orthorhombic ordered Cd0.5Zn0.5S in Pmc2_1 by r2SCAN meta-GGA (remark: signs depend on the cell's orientation) → Pockels coefficient (r33) -2.70 pm/V, Pockels coefficient (r23) 1.47 pm/V, Pockels coefficient (r42) 1.28 pm/V, Pockels coefficient (r51) 1.18 pm/V, Pockels coefficient (r13) 1.09 pm/V
hexagonal Zr2N2Se in P6_3/mmc, Al_Zr center, under the most favorable growth conditions for the defect by r2SCAN with HSE06 band edges → formation energy with Fermi level at valence band top (charge 0) 2.75 eV, formation energy with Fermi level at valence band top (charge -1) 2.77 eV